Computed values

Within r2SCAN, Ca1 Ir2 Zn5 in Immm, orthorhombic is found to have an abs. cross section per particle volume (small sphere in water, 400–700 nm) of 20 μm²/μm³ and an abs. cross section per particle volume (small sphere in water, 700–1350 nm) of 6.6 μm²/μm³.
Within r2SCAN, Sr2AgGa4Al3 in P-4m2 is found to have an abs. cross section per particle volume (small sphere in water, 400–700 nm) of 12 μm²/μm³ and an abs. cross section per particle volume (small sphere in water, 700–1350 nm) of 5.9 μm²/μm³.
Ba4 In1 Nb3 O12 in Im-3m, cubic was studied in r2SCAN, where its abs. cross section per particle volume (small sphere in water, 400–700 nm) equals 1.1 μm²/μm³ and its abs. cross section per particle volume (small sphere in water, 700–1350 nm) equals 13 μm²/μm³.
Within r2SCAN, Mo1 Nb1 Pd4 in Pmmm, orthorhombic is found to have an abs. cross section per particle volume (small sphere in water, 400–700 nm) of 9.1 μm²/μm³ and an abs. cross section per particle volume (small sphere in water, 700–1350 nm) of 3.9 μm²/μm³.
Ni4 Sc3 Sn2 in P-3m1, trigonal was studied in r2SCAN, where its abs. cross section per particle volume (small sphere in water, 400–700 nm) equals 13 μm²/μm³ and its abs. cross section per particle volume (small sphere in water, 700–1350 nm) equals 5.5 μm²/μm³.
Within r2SCAN+rVV10, Co1 Pt1 Te4 in P2/m, monoclinic is found to have an abs. cross section per particle volume (small sphere in water, 400–700 nm) of 15 μm²/μm³ and an abs. cross section per particle volume (small sphere in water, 700–1350 nm) of 4.4 μm²/μm³.
Within r2SCAN, Sr2Pd3InGa4 in P-4m2 is found to have an abs. cross section per particle volume (small sphere in water, 400–700 nm) of 30 μm²/μm³ and an abs. cross section per particle volume (small sphere in water, 700–1350 nm) of 4.4 μm²/μm³.
Al1 La1 Pd2 in Pnma, orthorhombic was studied in r2SCAN, where its abs. cross section per particle volume (small sphere in water, 400–700 nm) equals 18 μm²/μm³ and its abs. cross section per particle volume (small sphere in water, 700–1350 nm) equals 5.3 μm²/μm³.